formula  symmetry  method  unit cell volume [Å³]  number of atoms in the cell
Al6N2P3As  P3m1  r²SCAN  207.2  12